Simulation summary

## orthorhombic Cd2ZnSe3 [#44], electron transport
HSE06 with spin–orbit coupling results
thermoelectric power (TEP) at 300 K with doping of 1e+18 per cubic centimetre: -226 uV/K
thermoelectric power (TEP) at 300 K with doping of 1e+19 per cubic centimetre: -77 uV/K

## SnGeO3 [R-3], holes
r2SCAN with spin–orbit coupling results
thermoelectric power (TEP) at 300 K with doping of 1e+18 per cubic centimetre: 411 uV/K
thermoelectric power (TEP) at 300 K with doping of 1e+19 per cubic centimetre: 220 uV/K
thermoelectric power (TEP) at 300 K with doping of 1e+20 per cubic centimetre: 73 uV/K

## triclinic Y4Ti3O12 [#2], electron transport
HSE06 with spin–orbit coupling results
remark: The electrons are so heavy that they may hop rather than move in bands, which the calculation assumes
thermoelectric power (TEP) at 300 K with doping of 1e+18 per cubic centimetre: -717 uV/K
thermoelectric power (TEP) at 300 K with doping of 1e+19 per cubic centimetre: -518 uV/K
thermoelectric power (TEP) at 300 K with doping of 1e+20 per cubic centimetre: -319 uV/K
thermoelectric power (TEP) at 300 K with doping of 1e+21 per cubic centimetre: -110 uV/K

## monoclinic CaGeSe2 [#6], free holes
r2SCAN with spin–orbit coupling results
remark: The undoped crystal's own electrons and holes change the coefficient by 10 μV/K or more up to 10¹⁸ per cm³ at 900 K, and the second set's often at heavier doping and lower temperature too. Those values hang on the gap, and on giving electrons and holes the same relaxation time. r2SCAN usually makes a gap too narrow. HSE06 gives these bands a gap of 1.05 eV
thermoelectric power (TEP) at 300 K with doping of 1e+18 per cubic centimetre: 363 uV/K
thermoelectric power (TEP) at 300 K with doping of 1e+19 per cubic centimetre: 195 uV/K
thermoelectric power (TEP) at 300 K with doping of 1e+20 per cubic centimetre: 108 uV/K
thermoelectric power (TEP) at 300 K with doping of 1e+21 per cubic centimetre: 36 uV/K

## monoclinic In4SiS4 [#9], free holes
HSE06 with spin–orbit coupling results
thermoelectric power (TEP) at 300 K with doping of 1e+18 per cubic centimetre: 536 uV/K
thermoelectric power (TEP) at 300 K with doping of 1e+19 per cubic centimetre: 340 uV/K
thermoelectric power (TEP) at 300 K with doping of 1e+20 per cubic centimetre: 156 uV/K
thermoelectric power (TEP) at 300 K with doping of 1e+21 per cubic centimetre: 34 uV/K

## Bi2O3 [Pbcn], holes
HSE06 with spin–orbit coupling results
thermoelectric power (TEP) at 300 K with doping of 1e+18 per cubic centimetre: 632 uV/K
thermoelectric power (TEP) at 300 K with doping of 1e+19 per cubic centimetre: 434 uV/K
thermoelectric power (TEP) at 300 K with doping of 1e+20 per cubic centimetre: 242 uV/K
thermoelectric power (TEP) at 300 K with doping of 1e+21 per cubic centimetre: 74 uV/K

## orthorhombic Sr(BH4)2 [#60], electron transport
HSE06 with spin–orbit coupling results
thermoelectric power (TEP) at 300 K with doping of 1e+18 per cubic centimetre: -561 uV/K
thermoelectric power (TEP) at 300 K with doping of 1e+19 per cubic centimetre: -364 uV/K
thermoelectric power (TEP) at 300 K with doping of 1e+20 per cubic centimetre: -181 uV/K
thermoelectric power (TEP) at 300 K with doping of 1e+21 per cubic centimetre: -67 uV/K

## Sr(NO3)2 [Pa-3], holes
r2SCAN with spin–orbit coupling results
remark: The holes are so heavy that they may hop rather than move in bands, which the calculation assumes
thermoelectric power (TEP) at 300 K with doping of 1e+18 per cubic centimetre: 798 uV/K
thermoelectric power (TEP) at 300 K with doping of 1e+19 per cubic centimetre: 600 uV/K
thermoelectric power (TEP) at 300 K with doping of 1e+20 per cubic centimetre: 401 uV/K
thermoelectric power (TEP) at 300 K with doping of 1e+21 per cubic centimetre: 200 uV/K

## BaS3 [P21212], holes
r2SCAN with spin–orbit coupling results
remark: The undoped crystal's own electrons and holes change the coefficient by 10 μV/K or more up to 10¹⁸ per cm³ at 900 K, and the second set's often at heavier doping and lower temperature too. Those values hang on the gap, and on giving electrons and holes the same relaxation time. r2SCAN usually makes a gap too narrow. HSE06 gives these bands a gap of 1.98 eV
thermoelectric power (TEP) at 300 K with doping of 1e+18 per cubic centimetre: 666 uV/K
thermoelectric power (TEP) at 300 K with doping of 1e+19 per cubic centimetre: 468 uV/K
thermoelectric power (TEP) at 300 K with doping of 1e+20 per cubic centimetre: 272 uV/K
thermoelectric power (TEP) at 300 K with doping of 1e+21 per cubic centimetre: 102 uV/K

## monoclinic InAsS [#11], electron transport
r2SCAN with spin–orbit coupling results
remark: The undoped crystal's own electrons and holes change the coefficient by 10 μV/K or more up to 10²⁰ per cm³ at 300 K, up to 10²⁰ at 600 K and up to 10²¹ at 900 K, and the second set's often at heavier doping and lower temperature too. Those values hang on the overlap, and on giving electrons and holes the same relaxation time. r2SCAN can close a real gap. HSE06 gives these bands no gap
thermoelectric power (TEP) at 300 K with doping of 1e+21 per cubic centimetre: -40 uV/K

## Ag2Te [P212121], electrons
HSE06 with spin–orbit coupling results
thermoelectric power (TEP) at 300 K with doping of 1e+18 per cubic centimetre: 2 uV/K
thermoelectric power (TEP) at 300 K with doping of 1e+19 per cubic centimetre: -22 uV/K
thermoelectric power (TEP) at 300 K with doping of 1e+20 per cubic centimetre: -21 uV/K

## orthorhombic TaCoSi [#62], electron transport
r2SCAN with spin–orbit coupling results
remark: The undoped crystal's own electrons and holes change the coefficient by 10 μV/K or more up to 10²¹ per cm³ at 300 K, up to 10²¹ at 600 K and up to 10²¹ at 900 K, and the second set's often at heavier doping and lower temperature too. Those values, of which some even have their sign reversed, hang on the overlap, and on giving electrons and holes the same relaxation time. HSE06 gives these bands no gap
thermoelectric power (TEP) at 300 K with doping of 1e+18 per cubic centimetre: 8 uV/K
thermoelectric power (TEP) at 300 K with doping of 1e+19 per cubic centimetre: 8 uV/K
thermoelectric power (TEP) at 300 K with doping of 1e+20 per cubic centimetre: 6 uV/K
thermoelectric power (TEP) at 300 K with doping of 1e+21 per cubic centimetre: -16 uV/K